Within rMS-RPBEl, Ni₂PdRuSi₂ (P4mm) is found to have a calculated band gap of 0.00 eV.
Hg₂SSe (Pmmn) was studied in DFT (r2SCAN) (remark: doubtful), where its density of states within about 0.2 eV of the Fermi level equals 0.417 states/eV per atom.
Within DFT (r2SCAN), Sc₂CaBaF₁₀ (I4/mmm) (T = 300 K) is found to have a frequency below which heat is carried in 100 nm grains (50%) of 66 cm-1 and a frequency below which heat is carried in 100 nm grains (90%) of 304 cm-1.
Within hybrid DFT (HSE06), Eu3Al2P4 (C2/c) is found to have a calculated band gap of 0.88 eV.
Within r2SCAN+U, CoBa₃O₅ (I4/mcm) is found to have a formation energy of -2.40 eV/atom.
Within r2SCAN+rVV10, InCsH (R-3m) is found to have an interband ε2 (0.5 eV) of 9.6, an interband ε2 (0.75 eV) of 7.1, an interband ε2 (1 eV) of 12, an interband ε2 (1.25 eV) of 9.9, an interband ε2 (1.5 eV) of 8.1 and an interband ε2 (2 eV) of 7.0.
Within r2SCAN+rVV10, CdSr₂P₂ (Cmc2₁) is found to have an electron density of states mass of 0.20 m_e, an effective density of conduction states at 300 K of 2.3e+18 per cm³, a distance to the next conduction band of 0.56 eV, a hole mass of 0.52 m_e, a hole density of states mass of 0.63 m_e and an effective density of valence states at 300 K of 1.3e+19 per cm³.
Within hybrid DFT (HSE06), F on O's site in SnTaO3 (C2) (site 4c at 0.15 0.63 0.34) (remark: further charges may be stable) is found to have a transition level above valence band (+1/0) of 0.06 eV and a transition level below conduction band (+1/0) of 0.00 eV.